Q: What does r2SCAN+rVV10 with HSE06 band edges give for Fm-3m TiN(100) on P4/mmm K2PtCl4(001) (remark: this method failed a lab check: a barrier's change between two metals on one substrate)?
A: The electron injection barrier is 0.470 eV and the hole injection barrier is 2.60 eV.

Q: What does r2SCAN+rVV10 with HSE06 band edges give for the MgTiO₃(101̄4)/Ag(001) interface?
A: The electron injection barrier is 1.08 eV.

Q: What does r2SCAN with HSE06 band edges give for Si(110) contacted by Cr₃Si, with Ga segregation (remark: this method failed its lab check)?
A: The electron injection barrier is 0.44 eV and the hole injection barrier is 0.68 eV.

Task: estimate the r2SCAN+rVV10 with HSE06 band edges result for R-3m LiPb(11-20) on Imma Zn2SnO4(010) [spinel (110)] (remark: this method failed a lab check: a barrier's change between two metals on one substrate).
Answer: electron injection barrier 0.03 eV and hole injection barrier 2.79 eV

Task: estimate the r2SCAN with HSE06 band edges result for NbZn3 on 3C-SiC(110) (remark: this method failed its lab check).
Answer: electron injection barrier 0.79 eV and hole injection barrier 1.43 eV

Task: estimate the DFT-r2SCAN result for CoSi₂(111) contact to Si(111) in the type-A epitaxial orientation, with aluminum substituted for silicon at the interface (sheet concentration of 1.95×10¹⁴ atoms/cm²) (remark: an idealized interface; this method failed its lab check).
Answer: n-type Schottky barrier height 0.19 eV and Schottky barrier height for holes 0.58 eV

Q: What does r2SCAN with HSE06 band edges give for WN on CdS(0001) (remark: this method failed its lab check)?
A: The electron injection barrier is 0.75 eV and the hole injection barrier is 1.42 eV.

Q: What does r2SCAN with HSE06 band edges give for InP(001) contacted by HfGe (remark: this method failed its lab check)?
A: The electron injection barrier is 0.26 eV and the hole injection barrier is 1.07 eV.

Q: What does r2SCAN with HSE06 band edges give for NbGa3 on β-Ga2O3(001) (remark: this method failed its lab check)?
A: The electron injection barrier is 0.68 eV and the hole injection barrier is 3.51 eV.

Task: estimate the r2SCAN+rVV10 with HSE06 band edges result for the α-silicon nitride-structured Si₃N₄(0001)/CuAu(101) interface.
Answer: electron injection barrier 3.97 eV

Q: What does r2SCAN with HSE06 band edges give for Sn on ZnTe(001) (remark: this method failed a lab check: a barrier's change between two contacts on one III–V crystal; this method failed a lab check: a barrier's change between two nitrides or other such compounds on Si or Ge)?
A: The electron injection barrier is 1.18 eV and the hole injection barrier is 0.78 eV.

Q: What does r2SCAN with HSE06 band edges give for BP(001) contacted by Be (remark: this method failed a lab check: a barrier's change between two contacts on one III–V crystal; this method failed a lab check: a barrier's change between two nitrides or other such compounds on Si or Ge)?
A: The electron injection barrier is 0.91 eV and the hole injection barrier is 1.04 eV.

Task: estimate the r2SCAN with HSE06 band edges result for Si(111) contacted by NbCrN (remark: this method failed its lab check).
Answer: electron injection barrier 0.49 eV and hole injection barrier 0.63 eV

Q: What does r2SCAN+rVV10 with HSE06 band edges give for a film of P6₃/mmc Cr₂AlC(0001) on P6₃/m Si₃N₄(0001) (remark: this method failed a lab check: a barrier's change between two metals on one substrate)?
A: The electron injection barrier is 3.94 eV and the hole injection barrier is 1.85 eV.

Q: What does r2SCAN with HSE06 band edges give for NiGe on SiGe(110)?
A: The electron injection barrier is 0.70 eV and the hole injection barrier is 0.33 eV.

Q: What does r2SCAN+rVV10 with HSE06 band edges give for a film of Fm3̄m LaTe(100) on P6₃mc CdSe(112̄0) (remark: this method failed a lab check: a barrier's change between two metals on one substrate)?
A: The electron injection barrier is -0.32 eV and the hole injection barrier is 1.78 eV.